Computed values

- Pb3SnTe4 (#123), point defect Fe_{i}: r²SCAN+rVV10 single-atom iron binding energy in the host -1.92 eV, relaxation volume of one Fe interstitial 18.7 Å3, change in total magnetic moment of the cell on adding one Fe atom 2 Bohr magnetons